Ca$_2$Zr$_7$O$_{16}$ in P1 by r²SCAN → unit cell volume 306.8 Å³, number of atoms in the cell 25
Pb3CdSeTe3 in Cm by HSE → unit cell volume 514.2 Å³, number of formula units Z 2
tetragonal Ni$_3$P by HSE06+D3 → unit cell volume 330.9 Å³, number of formula units Z 8
Sn in P6/mmm by rSCAN → unit cell volume (1 atom) 27.48 Å³
HfNb$_2$N$_3$ in P$\bar{3}$m1 by PET-MAD-S 1.6 (machine-learned potential) → unit cell volume 66.87 Å³, number of formula units Z 1
Ge4SeTe3 in P4/mmm by MACE-MPA-0 (machine-learned potential) → unit cell volume 207.7 Å³, number of atoms in the cell 8, volume per atom 25.97 Å³
ordered RhIn$_{0.8}$Al$_{0.2}$ in P2/m by r²SCAN → unit cell volume 158.6 Å³, number of atoms in the cell 10
NaCuFeF$_6$ in C2 by r²SCAN → unit cell volume 230.4 Å³, number of formula units Z 2
Hf$_2$RuZn in Fm$\bar{3}$m by GGA-PBEsol → unit cell volume 273.2 Å³, number of atoms in the cell 16
BaCaSnS$_4$ in I$\bar{4}$ by vdW-DF-cx → unit cell volume (Z = 2) 388.6 Å³, volume per atom 27.76 Å³
body-centered cubic Mg by GGA-PBEsol → unit cell volume (2 atoms) 44.85 Å³
ZnAl$_2$Te$_4$ in P$\bar{4}$2m by GGA-PBEsol → unit cell volume 208.6 Å³, number of atoms in the cell 7
Zn4Hg2SeSTe4 in C2 by r²SCAN → unit cell volume 675.5 Å³, number of formula units Z 2, volume per atom 28.14 Å³
C$_5$H$_4$N$_2$Se$_2$ in P2$_1$/m by rVV10 → unit cell volume (Z = 2) 312.5 Å³
Y2Ni6Al3Tl in C2/m by GGA-PBEsol → unit cell volume 364.9 Å³, number of atoms in the cell 24
CdHgS$_2$ in C2 by GGA-PBE → unit cell volume 572.5 Å³, number of formula units Z 6